formula & symmetry & functional & result \\
\hline
In4Se3S3 & I41md & r2SCAN+rVV10 & conventional cell volume 2074 Å³; number of formula units Z 8 \\
SrCaY2Au4Zn4 & C2/m & DFT (r2SCAN) & unit-cell volume (24 atoms) 533.0 Å³; volume per atom 22.21 Å³ \\
CaO & Pm-3m & PBEsol+D3(BJ) & unit-cell volume 23.45 Å³; number of atoms in the cell 2; volume per atom 11.72 Å³ \\
aluminate sodalite Sr4Al6O12S & - & DFT (r2SCAN) & unit cell volume 797.6 Å³; number of formula units Z 2; volume per atom 17.34 Å³ \\